First-principles data

ScMn2Pt3 [C2/m] / r2SCAN meta-GGA / largest spin moment within a sphere: 4.17 μB